HISS run on In4Ga2As3Sb3 (P3m1, #156) finished: volume of the conventional unit cell = 351.2 Å³, number of formula units Z = 1
r2SCAN meta-GGA run on Y2ScAg3 (P4/mmm, #123) finished: unit cell volume = 134.8 Å³, number of atoms in the cell = 6
GGA-PBE run on Hg5Se2Te3 (Imm2) finished: unit cell volume = 687.0 Å³, number of atoms in the cell = 20, volume per atom = 34.35 Å³
GAM run on MgHgPb2As4 (I-4, #82) finished: unit cell volume = 520.2 Å³, number of formula units Z = 2
GGA-PBEsol run on V2MoAu (P4/nmm) finished: volume of the conventional unit cell = 116.4 Å³, number of formula units Z = 2, volume per atom = 14.55 Å³
SOGGA run on HfPtAg2 (I4/mmm, #139) finished: volume of the conventional unit cell (Z = 2) = 133.1 Å³
DFT-LDA run on LiCu2Zn (P4/mmm, #123) finished: conventional cell volume = 45.22 Å³, number of atoms in the cell = 4
MS-PBEl run on BaSr2CaPd (P4/mmm, #123) finished: unit-cell volume = 228.7 Å³, number of formula units Z = 1
GFN1-xTB (tight binding) run on WMo2S6 (Cm) finished: unit cell volume (18 atoms) = 311.9 Å³
r2SCAN meta-GGA run on YScAg4 (Cmmm, #65) finished: volume of the unit cell = 238.9 Å³, number of atoms in the cell = 12
r2SCAN meta-GGA run on BaRhAl4 (Pmma, #51) finished: unit cell volume = 259.0 Å³, number of formula units Z = 2, volume per atom = 21.58 Å³
r2SCAN+rVV10 run on SbSiSe (Pnna) finished: unit cell volume = 688.1 Å³, number of atoms in the cell = 24, volume per atom = 28.67 Å³
PBE+U run on Mn3VO4 (Pm-3m, #221) finished: unit cell volume (8 atoms) = 89.92 Å³
PET-OMat-S (machine-learned potential) run on WNi3 (Pm-3n, #223) finished: unit cell volume (8 atoms) = 96.73 Å³
GGA-PBE run on PtGaSi (Pnma, #62) finished: cell volume = 205.2 Å³, number of atoms in the cell = 12
r2SCAN+rVV10 run on LiMn(CO3)2 (P-1, #2) finished: unit cell volume = 90.80 Å³, number of formula units Z = 1